Calculated properties

Calculations on Dy on In's site in InAlTe3 (Cc) with r2SCAN+rVV10 with HSE06 band edges yield a PL FWHM (300 K, hole capture, initial charge -2) of 0.43 eV.
Calculations on a Li interstitial (Li$_{\mathrm{i}}$) in magnesium carbodiimide (MgCN$_{2}$) (P6$_{3}$/mmc) with r2SCAN with HSE06 band edges (remark: further charges may be stable) yield a PL FWHM (300 K, hole capture, initial charge 0) of 1.08 eV.
Calculations on Mg on Ga's site in GaPSeS3 (P1) with r2SCAN with HSE06 band edges (remark: further charges may be stable) yield a spectral width of the emission at room temperature (e⁻ capture, initial q = 0) of 0.39 eV.
Calculations on S vacancy in Dy2OS2 (P21/c) (site 4e at 0.42 0.22 0.47) with r2SCAN with HSE06 band edges (remark: further charges may be stable) yield a PL FWHM (300 K, hole capture, initial charge +1) of 0.44 eV.
Calculations on Cr on Ti's site in Lu2Ti4O11 (C2/c) (site 8f at 0.11 0.02 0.82) with r2SCAN with HSE06 band edges (remark: further charges may be stable) yield a spectral width of the emission at room temperature (e⁻ capture, initial q = +1) of 0.69 eV.
Calculations on Zr substituting for Er (Zr$_{\mathrm{Er}}$) in MoErO$_{4}$F (P2$_{1}$/c) with r2SCAN with HSE06 band edges (remark: further charges may be stable) yield a PL FWHM (300 K, hole capture, initial charge 0) of 0.76 eV.
Calculations on O on P's site in CdInPS (R3m) with r2SCAN+rVV10 with HSE06 band edges yield a PL FWHM (300 K, hole capture, initial charge 0) of 0.22 eV.
With r2SCAN with HSE06 band edges, we obtain for S substituting for O (S$_{\mathrm{O}}$) in monoclinic yttrium(III) oxide (C2/m) (2a (0, 0, 0)) (remark: further charges may be stable) a spectral width of the emission at room temperature (e⁻ capture, initial q = +1) of 0.46 eV.